DFT (r2SCAN) predicts that Si on Hf's site next to Si on Hf's site in HfZrO4 (space group Pc) (an ordered alloy) (remark: some electrons of Si_Hf–Si_Hf(-2) may be the host's own) has a metastable (-1/-2) double acceptor level above the valence band of 3.83 eV.
PBE0 gives the In–C complex (In_{Hf}–C_{O}) in baddeleyite-type HfO2 a metastable (+1/0) donor level above the valence band of 3.47 eV and a metastable (-2/-3) triple acceptor level above the valence band of 3.65 eV.
PBE0 predicts that Hf on Al's site next to N on O's site in α-Al2O3 (space group R-3c) (remark: Hf_Al–N_O(+4) may not be converged) has a metastable (+4/+3) transition level above the valence band of 0.86 eV.